Calculations on a lithium-for-magnesium substitution (Li(Mg)) in MgZnSe₂ (space group P4̄m2) with the study of a defect (r2SCAN+rVV10, against HSE06's band edges, with one trapped carrier's self-interaction removed) yield a dopant defect formation energy with EF at the centre of the gap of 0.13 eV.